## Ga2AuNb in P4/mmm
r²SCAN results
unscreened plasma energy of free electrons: 4.92 eV
least unscreened plasma energy over polarisations: 4.79 eV
lowest plasmon: 15.46 eV
sunlight absorbed by an opaque piece: 49 %
daylight through a 10 nm film: 25 %
width of hyperbolic range: 0.00 eV

## Tl4Ba in C2/m
r²SCAN results
unscreened plasma energy of free electrons: 3.30 eV
least unscreened plasma energy over polarisations: 2.75 eV
lowest plasmon: 9.47 eV
plasmonic quality −ε1/ε2 at 633 nm: 0.40
sunlight absorbed by an opaque piece: 33 %
daylight through a 10 nm film: 19 %

## La2SbTe in P4/mmm
r²SCAN+rVV10 results
unscreened plasma energy of free electrons: 3.81 eV
lowest plasmon: 1.18 eV
width of clear window above plasmon: 0.00 eV
sunlight absorbed by an opaque piece: 63 %
daylight through a 10 nm film: 50 %
width of hyperbolic range: 0.00 eV

## GaCaSrGe in Amm2
r²SCAN results
unscreened plasma energy of free electrons: 2.38 eV
least unscreened plasma energy over polarisations: 0.99 eV
lowest plasmon: 12.17 eV
interband onset: 0.31 eV
sunlight absorbed by an opaque piece: 56 %
daylight through a 10 nm film: 28 %

## GaZn2RhCa in Imm2
r²SCAN results
unscreened plasma energy of free electrons: 4.90 eV
least unscreened plasma energy over polarisations: 4.49 eV
lowest plasmon: 13.63 eV
plasmonic quality −ε1/ε2 at 633 nm: 0.68
sunlight absorbed by an opaque piece: 34 %
daylight through a 10 nm film: 37 %

## Ir3Rh2Mo4 in C2/m
r²SCAN results
unscreened plasma energy of free electrons: 5.01 eV
least unscreened plasma energy over polarisations: 4.32 eV
plasmonic quality −ε1/ε2 at 633 nm: 0.13
sunlight absorbed by an opaque piece: 30 %
daylight through a 10 nm film: 10 %
width of hyperbolic range: 0.00 eV

## Zn4HfMg3 in I4/mmm
r²SCAN results
unscreened plasma energy of free electrons: 4.65 eV
lowest plasmon: 12.90 eV
plasmonic quality −ε1/ε2 at 633 nm: 0.28
sunlight absorbed by an opaque piece: 37 %
daylight through a 10 nm film: 20 %
width of hyperbolic range: 0.00 eV

## TaHfTe4 in P2/m
r²SCAN+rVV10 results
unscreened plasma energy of free electrons: 3.57 eV
least unscreened plasma energy over polarisations: 1.02 eV
lowest plasmon: 17.82 eV
sunlight absorbed by an opaque piece: 58 %
daylight through a 10 nm film: 62 %
width of hyperbolic range: 0.39 eV

## SrBiSb in Cmcm
r²SCAN+rVV10 results
unscreened plasma energy of free electrons: 4.62 eV
least unscreened plasma energy over polarisations: 1.21 eV
lowest plasmon: 13.28 eV
plasmonic quality −ε1/ε2 at 633 nm: 0.26
sunlight absorbed by an opaque piece: 39 %
daylight through a 10 nm film: 36 %

## Ag2ZrSn in P4/mmm
r²SCAN results
unscreened plasma energy of free electrons: 3.96 eV
least unscreened plasma energy over polarisations: 2.74 eV
lowest plasmon: 12.84 eV
sunlight absorbed by an opaque piece: 49 %
daylight through a 10 nm film: 29 %
width of hyperbolic range: 0.00 eV

## ZnPt6Rh in P4/mmm
r²SCAN results
unscreened plasma energy of free electrons: 5.86 eV
least unscreened plasma energy over polarisations: 5.78 eV
plasmonic quality −ε1/ε2 at 633 nm: 0.80
sunlight absorbed by an opaque piece: 26 %
daylight through a 10 nm film: 18 %
width of hyperbolic range: 0.00 eV

## TiSc4N5 in I4/mmm
r²SCAN results
unscreened plasma energy of free electrons: 3.55 eV
least unscreened plasma energy over polarisations: 2.38 eV
lowest plasmon: 1.30 eV
width of clear window above plasmon: 0.33 eV
sunlight absorbed by an opaque piece: 64 %
daylight through a 10 nm film: 63 %

## ZnPt2Y3 in P4/mmm
r²SCAN results
unscreened plasma energy of free electrons: 4.75 eV
least unscreened plasma energy over polarisations: 2.99 eV
lowest plasmon: 10.81 eV
plasmonic quality −ε1/ε2 at 633 nm: 0.43
sunlight absorbed by an opaque piece: 40 %
daylight through a 10 nm film: 43 %

## IrLaC in P4_2/mmc
r²SCAN results
unscreened plasma energy of free electrons: 5.01 eV
least unscreened plasma energy over polarisations: 2.99 eV
plasmonic quality −ε1/ε2 at 633 nm: 0.07
sunlight absorbed by an opaque piece: 47 %
daylight through a 10 nm film: 39 %
mean interband ε2 from 800 to 2500 nm: 16

## CeIrGe in Pnma
r²SCAN results
unscreened plasma energy of free electrons: 2.46 eV
least unscreened plasma energy over polarisations: 2.28 eV
lowest plasmon: 16.03 eV
sunlight absorbed by an opaque piece: 45 %
daylight through a 10 nm film: 23 %
width of hyperbolic range: 0.00 eV

## In5Ag4 in C2/m
r²SCAN results
unscreened plasma energy of free electrons: 6.57 eV
least unscreened plasma energy over polarisations: 5.93 eV
lowest plasmon: 10.31 eV
plasmonic quality −ε1/ε2 at 633 nm: 1.2
sunlight absorbed by an opaque piece: 18 %
daylight through a 10 nm film: 17 %

## InMg2Sc in Amm2
r²SCAN results
unscreened plasma energy of free electrons: 3.86 eV
least unscreened plasma energy over polarisations: 3.57 eV
lowest plasmon: 12.10 eV
plasmonic quality −ε1/ε2 at 633 nm: 0.27
sunlight absorbed by an opaque piece: 40 %
daylight through a 10 nm film: 24 %

## AuCu3-type Sn3Th
r²SCAN results
unscreened plasma energy of free electrons: 7.37 eV
lowest plasmon: 14.69 eV
plasmonic quality −ε1/ε2 at 633 nm: 0.28
sunlight absorbed by an opaque piece: 27 %
daylight through a 10 nm film: 17 %
mean interband ε2 from 800 to 2500 nm: 26

## Au2AgPt3 in P-3m1
r²SCAN results
unscreened plasma energy of free electrons: 6.82 eV
least unscreened plasma energy over polarisations: 5.36 eV
plasmonic quality −ε1/ε2 at 633 nm: 0.56
sunlight absorbed by an opaque piece: 30 %
daylight through a 10 nm film: 26 %
width of hyperbolic range: 0.00 eV

## RhRuHfSc in P4mm
r²SCAN results
unscreened plasma energy of free electrons: 3.69 eV
least unscreened plasma energy over polarisations: 3.22 eV
lowest plasmon: 12.52 eV
plasmonic quality −ε1/ε2 at 633 nm: 0.13
sunlight absorbed by an opaque piece: 45 %
daylight through a 10 nm film: 33 %

## ScCuTlSe3 in P2_1/m
r²SCAN+rVV10 results
unscreened plasma energy of free electrons: 2.14 eV
least unscreened plasma energy over polarisations: 1.23 eV
lowest plasmon: 17.15 eV
sunlight absorbed by an opaque piece: 70 %
daylight through a 10 nm film: 66 %
width of hyperbolic range: 0.00 eV

## Ga2Pt2MgCa in P-3m1
r²SCAN results
unscreened plasma energy of free electrons: 6.39 eV
least unscreened plasma energy over polarisations: 4.23 eV
lowest plasmon: 13.77 eV
plasmonic quality −ε1/ε2 at 633 nm: 0.50
sunlight absorbed by an opaque piece: 34 %

## Sn2Pd6Se in P-62m
r²SCAN results
unscreened plasma energy of free electrons: 4.15 eV
lowest plasmon: 13.44 eV
plasmonic quality −ε1/ε2 at 633 nm: 0.38
sunlight absorbed by an opaque piece: 38 %
daylight through a 10 nm film: 29 %
width of hyperbolic range: 0.00 eV

## ZrV4B2 in Cmmm
r²SCAN results
unscreened plasma energy of free electrons: 4.04 eV
least unscreened plasma energy over polarisations: 3.57 eV
lowest plasmon: 20.14 eV
sunlight absorbed by an opaque piece: 39 %
daylight through a 10 nm film: 19 %
width of hyperbolic range: 0.00 eV

## Al4AuPt3Y2 in P-4m2
r²SCAN results
unscreened plasma energy of free electrons: 4.99 eV
least unscreened plasma energy over polarisations: 3.36 eV
lowest plasmon: 14.91 eV
plasmonic quality −ε1/ε2 at 633 nm: 0.67
sunlight absorbed by an opaque piece: 34 %
daylight through a 10 nm film: 36 %

## ZnY6S5 in C2/m
r²SCAN results
unscreened plasma energy of free electrons: 3.34 eV
least unscreened plasma energy over polarisations: 3.26 eV
lowest plasmon: 15.48 eV
plasmonic quality −ε1/ε2 at 633 nm: 0.40
sunlight absorbed by an opaque piece: 48 %
daylight through a 10 nm film: 47 %

## Pt5RhNi4 in P4/mmm
r²SCAN results
unscreened plasma energy of free electrons: 6.66 eV
least unscreened plasma energy over polarisations: 5.82 eV
lowest plasmon: 22.62 eV
plasmonic quality −ε1/ε2 at 633 nm: 0.74
sunlight absorbed by an opaque piece: 26 %
daylight through a 10 nm film: 18 %

## Zn9AgNi2 in P4/mmm
r²SCAN results
unscreened plasma energy of free electrons: 7.69 eV
least unscreened plasma energy over polarisations: 7.31 eV
lowest plasmon: 12.57 eV
plasmonic quality −ε1/ε2 at 633 nm: 0.49
sunlight absorbed by an opaque piece: 28 %
daylight through a 10 nm film: 23 %

## Pd5La3Ge in Imma
r²SCAN results
unscreened plasma energy of free electrons: 2.34 eV
least unscreened plasma energy over polarisations: 2.02 eV
lowest plasmon: 10.70 eV
sunlight absorbed by an opaque piece: 46 %
daylight through a 10 nm film: 28 %
width of hyperbolic range: 0.00 eV

## SmAuAl in Pnma
r²SCAN results
unscreened plasma energy of free electrons: 3.34 eV
least unscreened plasma energy over polarisations: 2.74 eV
lowest plasmon: 13.31 eV
plasmonic quality −ε1/ε2 at 633 nm: 0.23
sunlight absorbed by an opaque piece: 43 %
daylight through a 10 nm film: 33 %

## Sr2PtAu3Sn4 in P-4m2
r²SCAN results
unscreened plasma energy of free electrons: 5.12 eV
least unscreened plasma energy over polarisations: 3.71 eV
lowest plasmon: 11.91 eV
plasmonic quality −ε1/ε2 at 633 nm: 0.41
sunlight absorbed by an opaque piece: 36 %
daylight through a 10 nm film: 35 %

## Ni4CaSi6 in I-42m
r²SCAN results
unscreened plasma energy of free electrons: 4.12 eV
least unscreened plasma energy over polarisations: 3.04 eV
lowest plasmon: 18.57 eV
sunlight absorbed by an opaque piece: 44 %
daylight through a 10 nm film: 21 %
width of hyperbolic range: 0.00 eV